Computed values

Task: estimate the r2SCAN result for orthorhombic Ca1 Hg1 Li1 [No. 63].
Answer: states at the Fermi level per eV per atom of its element (Ca 3d) 0.65 and states at the Fermi level per eV per atom of its element (Hg 5d) 0.007

Task: estimate the r2SCAN result for rhombohedral N1 S1 Sc1 Zr1 [No. 160].
Answer: states at the Fermi level per eV per atom of its element (Sc 3d) 0.21, states at the Fermi level per eV per atom of its element (Zr 4d) 0.31, states at the Fermi level per eV per atom of its element (N 2p) 0.031 and states at the Fermi level per eV per atom of its element (S 3p) 0.021

Q: What does r2SCAN give for Ca3Co2Ga3 [C2/m]?
A: The states at the Fermi level per eV per atom of its element (Ca 3d) is 0.22, the states at the Fermi level per eV per atom of its element (Co 3d) is 0.63, the states at the Fermi level per eV per atom of its element (Ga 4s) is 0.033 and the states at the Fermi level per eV per atom of its element (Ga 4p) is 0.42.

Task: estimate the r²SCAN+rVV10 result for monoclinic Cs3 P2 Pt1 [No. 15].
Answer: states at the Fermi level per eV per atom of its element (Pt 5d) 0.14 and states at the Fermi level per eV per atom of its element (P 3p) 0.23

Q: What does r2SCAN give for tetragonal Ru3 V2 Zr1 [No. 123]?
A: The states at the Fermi level per eV per atom of its element (Zr 4d) is 1.09, the states at the Fermi level per eV per atom of its element (V 3d) is 0.79 and the states at the Fermi level per eV per atom of its element (Ru 4d) is 0.45.

Task: estimate the r2SCAN result for orthorhombic Au1 Ni1 Ta1 [No. 44].
Answer: states at the Fermi level per eV per atom of its element (Ta 5d) 0.87, states at the Fermi level per eV per atom of its element (Ni 3d) 0.41 and states at the Fermi level per eV per atom of its element (Au 5d) 0.086

Task: estimate the r2SCAN result for tetragonal N1 Ta2 Zr1 [No. 129].
Answer: states at the Fermi level per eV per atom of its element (Zr 4d) 0.56, states at the Fermi level per eV per atom of its element (Ta 5d) 0.75 and states at the Fermi level per eV per atom of its element (N 2p) 0.076

Task: estimate the r2SCAN result for trigonal Au3 Ti2 Zn1 [No. 164].
Answer: states at the Fermi level per eV per atom of its element (Ti 3d) 1.19, states at the Fermi level per eV per atom of its element (Au 5d) 0.11 and states at the Fermi level per eV per atom of its element (Zn 3d) 0.006